Computed values

* NbAlN (P4/nmm, tetragonal): MACE-MPA-0 (machine-learned potential) cell volume V (6 atoms) 73.68 Å³
* HgZn3Te4 (P3m1): GGA-PBE cell volume V 250.2 Å³, number of formula units Z 1
* BaCa2Bi2 (P-3m1): DFT-LDA cell volume V (Z = 1) 190.4 Å³
* Pm2Se3 (Pnma, orthorhombic): r²SCAN cell volume V 527.2 Å³, number of formula units Z 4
* tantalum monophosphide (P63/mmc, hexagonal): DFT-LDA cell volume V (Z = 4) 123.2 Å³
* YIrSbO (P4/nmm, tetragonal): r²SCAN cell volume V 146.9 Å³, number of atoms in the cell 8
* HfNbTe4 (P2/m, monoclinic): rev-vdW-DF2 cell volume V (Z = 1) 166.8 Å³
* Co6Mg3AlSi2 (Immm, orthorhombic): SevenNet-l3i5 (machine-learned potential) cell volume V (24 atoms) 285.0 Å³
* Sr2ZnGeN (P21/m, monoclinic): PET-OMat-S (machine-learned potential) cell volume V 237.6 Å³, number of formula units Z 2
* Cu3InSb2 (Cmcm): r²SCAN+rVV10 cell volume V 447.6 Å³, number of formula units Z 4
* NiCu5Sn2 (Pmm2): SevenNet-l3i5 (machine-learned potential) cell volume V (Z = 1) 113.0 Å³, volume per atom 14.13 Å³
* GaB5N3P3 (Amm2, orthorhombic): r²SCAN+D3(BJ) cell volume V 316.5 Å³, number of formula units Z 2, volume per atom 13.19 Å³
* LaZnGa (Imm2, orthorhombic): N12 cell volume V (Z = 4) 261.2 Å³
* ordered ScAs0.5P0.5 (R-3m, rhombohedral): r²SCAN cell volume V (hexagonal axes) 235.7 Å³, number of atoms in the cell 12
* rhombohedral KO3I: r²SCAN cell volume V (hexagonal axes) 264.6 Å³, number of formula units Z 3, volume per atom 17.64 Å³
* AgTlTe2 (I-42d, tetragonal): TM cell volume V 549.1 Å³, number of atoms in the cell 16